Calculated properties

Within GGA-PBEsol, Ir1 Sr1 Zn2 (space group #160) is found to have a bulk elastic modulus of 68 GPa. Mg2Ga4Al (space group I4/mmm) was studied in r2SCAN meta-GGA, where its bulk elastic modulus equals 64 GPa. Ba2GaPS5 (space group Pnma) (no spin) was studied in r²SCAN+rVV10, where its bulk elastic modulus equals 32 GPa. Mn1 Ru1 Y1 (space group #74) was studied in r2SCAN meta-GGA, where its bulk elastic modulus equals 112 GPa. Within r2SCAN meta-GGA, Au1 Ba5 Sb3 (space group #193) is found to have a bulk elastic modulus of 30 GPa. Li2 N2 Np1 (space group #164) was studied in r2SCAN meta-GGA, where its bulk elastic modulus equals 122 GPa. Within r2SCAN meta-GGA, AgZn2InS4 (space group I-42m) is found to have a bulk elastic modulus of 69 GPa. BiIn4Te3 (space group Pm-3m) was studied in r²SCAN+rVV10, where its bulk elastic modulus equals 50 GPa. La4 Si3 (space group #220) was studied in r2SCAN meta-GGA, where its bulk elastic modulus equals 52 GPa. Within GGA-PBEsol, Cl3 Cs2 I1 Sn1 (space group #107) is found to have a bulk elastic modulus of 15 GPa. Within GGA-PBEsol, Cl1 Eu1 H1 (space group #129) is found to have a bulk elastic modulus of 48 GPa. Within HSE06 hybrid DFT, Al2 Lu1 N3 (space group #44) is found to have a bulk elastic modulus of 174 GPa. In4 Te3 (space group #58) was studied in r2SCAN meta-GGA, where its bulk elastic modulus equals 25 GPa. Within r2SCAN meta-GGA, Fe1 Gd1 Ni2 (space group #166) is found to have a bulk elastic modulus of 124 GPa. Within r2SCAN meta-GGA, Ga1 Nb1 O4 (space group #13) is found to have a bulk elastic modulus of 216 GPa. Ca5 Ni9 P7 (space group #174) was studied in r²SCAN+rVV10, where its bulk elastic modulus equals 85 GPa. Within r2SCAN meta-GGA, Mn2 O6 Sc1 (space group #162) is found to have a bulk elastic modulus of 192 GPa. Al1 B2 Ga2 P5 (space group #160) was studied in PET-OMAD-S (machine-learned potential), where its bulk elastic modulus equals 101 GPa. As5 B1 Ga2 In2 (space group #119) was studied in GGA-PBEsol, where its bulk elastic modulus equals 70 GPa. Sc3FeRh2 (space group P4/mmm) was studied in r2SCAN meta-GGA (remark: doubtful), where its bulk elastic modulus equals 115 GPa. Mg14ZnVO16 (space group P4/mmm) was studied in r²SCAN+U, where its bulk elastic modulus equals 170 GPa. Within MACE-MPA-0 (machine-learned potential), CrCo2 (space group Immm) is found to have a bulk elastic modulus of 251 GPa. elpasolite Rb2NaScF6 was studied in r2SCAN meta-GGA, where its bulk elastic modulus equals 45 GPa. Ca1 Ni3 Zn2 (space group #191) was studied in r2SCAN meta-GGA, where its bulk elastic modulus equals 114 GPa.